First-principles data

Cr2MnC in Cmcm; DFT-r2SCAN; relative change in magnetic moment per unit volumetric strain, (dM/M)/(dV/V): 3.16; bulk modulus (K): 145 GPa